Computed values

According to DFT (r2SCAN), Hf$_{2}$CN in R$\bar{3}$m, #166 has a volume of the conventional unit cell (hexagonal axes, Z = 3) of 144.7 Å³.

According to MACE-MPA-0+D3(BJ) (machine-learned potential), ZnGaAlO$_{4}$ in Imma, #74 has a volume of the conventional unit cell of 282.8 Å³ and a number of formula units Z of 4.

According to DFT-PBE, Hg2BiI in R3m has a volume of the conventional unit cell (hexagonal axes) of 512.8 Å³ and a number of atoms in the cell of 12.

According to SevenNet-0 (machine-learned potential), W$_{2}$Ta in I4/mmm, #139 has a volume of the conventional unit cell (6 atoms) of 100.5 Å³.

At the DFT (r2SCAN) level, Er$_{6}$Ni$_{2}$Ga in Immm, #71 shows a volume of the conventional unit cell (Z = 4) of 842.4 Å³.

According to PBE+D3(BJ), Ga$_{2}$AlN$_{3}$ in P3m1, #156 has a volume of the conventional unit cell of 68.82 Å³, a number of atoms in the cell of 6 and a volume per atom of 11.47 Å³.

According to DFT (r2SCAN), CdPbTeO$_{6}$ in P312, #149 has a volume of the conventional unit cell of 116.8 Å³ and a number of formula units Z of 1.

According to DFT-PBEsol, AuNiO$_{2}$ in R$\bar{3}$m, #166 has a volume of the conventional unit cell (hexagonal axes) of 133.8 Å³ and a number of formula units Z of 3.

According to DFT-PBE, Lu$_{5}$Si$_{3}$ in P6$_{3}$/mcm, #193 has a volume of the conventional unit cell of 359.2 Å³ and a number of atoms in the cell of 16.

According to HSEsol, CsSnI$_{3}$ (caesium tin iodide) in Pnma, #62 (remark: it relaxed far from the starting structure) has a volume of the conventional unit cell of 903.6 Å³, a number of atoms in the cell of 20 and a volume per atom of 45.18 Å³.

At the r2SCAN+rVV10 level, ZrS$_{4}$ in Cmmm, #65 shows a volume of the conventional unit cell of 198.2 Å³, a number of atoms in the cell of 10 and a volume per atom of 19.82 Å³.

At the r2SCAN+rVV10 level, K$_{8}$Ag$_{4}$InAl$_{3}$As$_{8}$ in P222, #16 shows a volume of the conventional unit cell of 604.6 Å³ and a number of formula units Z of 1.

At the DFT-PBE level, Ca$_{2}$PtSi in Cmcm, #63 shows a volume of the conventional unit cell (Z = 4) of 355.2 Å³.

At the DFT-PBEsol level, V2RhNi8 in C2/m shows a volume of the conventional unit cell of 241.6 Å³, a number of formula units Z of 2 and a volume per atom of 10.98 Å³.

At the hybrid DFT (HSE06) level, MgLaCuP$_{2}$ in P3m1, #156 shows a volume of the conventional unit cell of 103.5 Å³ and a number of atoms in the cell of 5.

At the DFT (LDA) level, KLiTe in P4/nmm, #129 shows a volume of the conventional unit cell of 165.6 Å³ and a number of atoms in the cell of 6.